Calculated properties

[GGA-PBEsol] Li2NiN (No. 191): unit cell volume (4 atoms) = 42.52 Å³
[HSE] TiWGe2Si2 (No. 22): unit cell volume (Z = 4) = 349.0 Å³
[r²SCAN] Li2CuP2O7 (C2/c): volume of the unit cell = 586.1 Å³, number of atoms in the cell = 48
[HSE] ZnGeF6 (No. 43): cell volume = 930.6 Å³, number of formula units Z = 8
[GGA-PBEsol] Cs3NaCl4 (Pm-3m): volume of the conventional unit cell = 304.0 Å³, number of formula units Z = 1
[GGA-PBE] Hg5STe4 (No. 160): volume of the unit cell (hexagonal axes) = 1045 Å³, number of formula units Z = 3, volume per atom = 34.83 Å³
[GGA-PBEsol] ZnC6 (P6/mmm): unit-cell volume = 106.1 Å³, number of formula units Z = 1
[MS1] HgPb3S4 (No. 215): unit-cell volume = 267.9 Å³, number of formula units Z = 1
[HSE] Fe2P-type Pt2Ge (No. 189): volume of the unit cell (9 atoms) = 137.6 Å³
[SevenNet-l3i5 (machine-learned potential)] Pt3Cu2 (No. 164): unit cell volume (Z = 1) = 71.73 Å³
[PET-MAD-S 1.6 (machine-learned potential)] BaAl2Se4 (No. 66): conventional cell volume (Z = 4) = 817.8 Å³
[r²SCAN] Os4ZnAl6Si (P21): volume of the conventional unit cell = 327.1 Å³, number of formula units Z = 2, volume per atom = 13.63 Å³
[GGA-PBEsol] Mn2SeSO8 (Amm2): cell volume (Z = 2) = 301.1 Å³
[GGA-PBEsol] Rb2LiMnH6 (P-3m1): unit cell volume = 143.6 Å³, number of formula units Z = 1
[r2SCAN+U] BaNi2TiO6 (No. 2): unit cell volume (Z = 8) = 912.0 Å³
[r²SCAN] Sc3Fe5Co (No. 164): volume of the unit cell (Z = 2) = 261.0 Å³, volume per atom = 14.50 Å³